First-principles data

Crystal & Symmetry & Functional & Result \\
\hline
CrPt$_7$ & No. 139 & DFT (r2SCAN) & cell volume V 241.3 Å³; number of atoms in the cell 16; volume per atom 15.08 Å³ \\
Cu2ZnGeTe2Se2 & P1 & DFT-PBEsol & cell volume V (8 atoms) 191.0 Å³; volume per atom 23.87 Å³ \\
Ta$_6$Nb$_5$Rh & No. 71 & DFT (r2SCAN) & cell volume V 421.4 Å³; number of atoms in the cell 24 \\
CaYAgS3 & P21/m & DFT (r2SCAN) & cell volume V (Z = 2) 267.4 Å³; volume per atom 22.28 Å³ \\